DFT results

- hexagonal AuUGe (P6_3/mmc): r²SCAN net magnetic moment 0.00 μB/formula unit
- tetragonal Ag4Ni4Ge (I4/mmm): r²SCAN (remark: another spin order may be lower) net magnetic moment 2.13 μB/formula unit
- orthorhombic LaPS (Pnma): r2SCAN+rVV10 net magnetic moment 0.00 μB/formula unit
- monoclinic AuFeZnSe3 (P2_1): r2SCAN+rVV10 net magnetic moment 0.09 μB/formula unit
- orthorhombic ZnYRbTe3 (Pnma): r2SCAN+rVV10 net magnetic moment 0.00 μB/formula unit
- Tl-2212 (Tl2212): BEEF-vdW net magnetic moment 0.00 μB/formula unit
- tetragonal SrSnO3 (I4/mcm): r²SCAN net magnetic moment 0.00 μB/formula unit
- rhombohedral Mn2TiB6 (R-3m): GGA-PBEsol (remark: another spin order may be lower) net magnetic moment 3.16 μB/formula unit